Computed values

* SnSi₂CGe₂ (P3m1, No. 156), neutral vacant tin site (Va_Sn), 24-atom supercell: r2SCAN largest shift of a host atom 0.337 Å
* NiAs-type palladium antimonide: PBEsol elastic Debye temperature 237.5 K
* NaLiSe (F-43m): r2SCAN energy of mixing from Li2Se and Na2Se in the Fm-3m structure 56.38 meV/atom
* Ce2Rh3Ga (R-3m): r2SCAN largest atomic moment 0.66 μB, magnetisation 0.15 T, size of the spin polarisation at Fermi level 40 %
* PdMg₃ (Pm3̄m, No. 221): PBEsol lowest optical phonon at the zone centre (negative if imaginary) 122.0 cm⁻¹
* Hf₃TiB₈ (P6/mmm, No. 191): PBEsol formation energy -1.09 eV/atom
* CH (P3̄m1, No. 164): r²SCAN+rVV10 density 1.70 g/cm³, cohesive energy 5.14 eV/atom
* NiBe (Pm-3m): SCAN volume 8.5 Å³/atom
* HgZn2Te3 (P63mc): PBE+D3(BJ) hole mass (harmonic mean over directions) 0.117 m_e
* GeSi₃ (P2/m, No. 10): r²SCAN0 theoretical smallest direct gap 2.054 eV
* SrMgSbH (P3m1, No. 156): r²SCAN, of the electrons alone, at long wavelengths refractive index 2.769, birefringence 0.165
* ZrCl₂ (zirconium dichloride) (P6₃/mmc, No. 194): HSE06+D3 theoretical band gap 1.39 eV